Simulation summary

[r²SCAN0+SOC] Bi2MgO4 (C2/m, no. 12): unit cell volume = 201.8 Å³, number of atoms in the cell = 14
[PBEsol] Ag2Al2Se3Te (C2, no. 5): volume of the conventional unit cell = 406.7 Å³, number of formula units Z = 2
[r²SCAN] AlHfIr2Sr (I-4m2, no. 119): unit cell volume = 207.5 Å³, number of atoms in the cell = 10
[HSE06] trilithium hexafluoroferrate (Li3FeF6) (R-3, no. 148): cell volume V (hexagonal axes, 30 atoms) = 304.8 Å³
[PBEsol] Ti8SiGeC4S2 (Imm2): volume of the conventional unit cell = 399.1 Å³, number of formula units Z = 2
[r²SCAN] Mg5N2S2 (Ima2, no. 46): volume of the unit cell (Z = 4) = 556.9 Å³
[r²SCAN] CaCO3 (P63/mmc): unit-cell volume (Z = 2) = 148.5 Å³
[PBEsol] TiMoC (P3m1): unit cell volume (3 atoms) = 36.89 Å³